Sn₄P₃ (R-3m) by r2SCAN → energy above hull 35 meV/atom, cohesive energy 3.32 eV/atom, states at Fermi level 0.24 per eV per atom, unenhanced Sommerfeld coefficient 3.92 mJ/(mol K²), density 5.78 g/cm³, formation energy with spin-orbit coupling -0.003 eV/atom [experiment: density 5.87 g/cm³ (As3Sn4 type, X-ray diffraction)]